Calculated properties

O1-nickel dioxide, uniaxial [0001] strain of +3%, laterally clamped
functional: HSE06+BSE
lowest dipole-allowed exciton energy: 2.784 eV

ZrPtSSe3 [Cm, #8]
functional: HSE06+BSE
lowest dipole-allowed exciton energy: 1.539 eV

NiCdF6 [R-3, #148], uniaxially strained by -1% along [0001]
functional: HSE06+BSE
lowest dipole-allowed exciton energy: 3.000 eV